Calculated properties

Gd₂Be₂GeO₇ (space group P4̄2₁m, No. 113) by r²SCAN => vibrational free energy (50 K) 81 meV/atom, vibrational free energy (100 K) 80 meV/atom, vibrational free energy (200 K) 72 meV/atom, vibrational free energy (298 K) 58 meV/atom, vibrational free energy (600 K) -17 meV/atom, vibrational free energy (1000 K) -171 meV/atom
monoclinic HfO2 (space group P21/c), Mg on Hf's site by PBE0 (remark: the host may rearrange around Mg_Hf(+1)) => transition level above valence band (+1/0) 0.99 eV
TlNi(SO₄)₂ (space group C2/m, No. 12) by r2SCAN+U => nearest neighbours (S–O) 1.45 Å, nearest neighbours (Ni–O) 1.97 Å, nearest neighbours (Tl–O) 2.93 Å
Sr₂CaAsN (space group Imma, No. 74) by r2SCAN+rVV10 => density 4.16 g/cm³
RaFAt (space group P4/nmm, No. 129), (101) slab, 8.3 Å thick layer by HISS => calculated smallest direct gap 3.547 eV
Ca₃UO₆ (space group R3̄, No. 148), neutral missing U atom (site 1 of 2), cell size N_atoms = 40 by GGA-PBEsol => calculated widest gap near the Fermi level 1.124 eV, calculated gap between filled and empty levels 0.808 eV
Ba₂Cu₂CoO₂S₂ (space group I4/mmm, No. 139), (101) slab, terminated by a half layer of Ba over Cu, from the bulk band edges by r²SCAN => surface ionization energy 3.55 eV
SnO (space group Cmce, No. 64), n-type carriers by HSE06+SOC => highest power factor over relaxation time (300 K) 11 ×10¹⁰ W/(m K² s), highest power factor over relaxation time (600 K) 31 ×10¹⁰ W/(m K² s), highest power factor over relaxation time (900 K) 57 ×10¹⁰ W/(m K² s)
CoAu₂PdIn (space group P3m1, No. 156) by MACE-MPA-0 (machine-learned potential) => energy of formation 0.07 eV/atom
Zr₂Si (space group Pnma, No. 62), (001) plane strained biaxially by +2.4% by r²SCAN => longest distance from Zr to its first shell of neighbours 3.297 Å, strain normal to the (001) plane -1.727 %
CuMn₂AlTe₄ (space group I4̄2m, No. 121) by r²SCAN => largest atomic moment 4.32 μB, magnetisation 0.00 T, lead of parallel spins over the best other order -72 meV per magnetic atom
ZrTi₂GaN (space group P4/mmm, No. 123) by r²SCAN => net moment 0.00 μB/atom